DFT results

Calculations on Ba₄In₆O₁₃ (space group Iba2) with r2SCAN yield a phonon MFP at 50% of cumulative κL at 300 K from the Boltzmann transport equation with r2SCAN of 20.5 nm and a four-phonon (4ph) share of scattering among the phonons responsible for heat transport at 300 K from the Peierls–Boltzmann equation in r2SCAN of 12.1 %.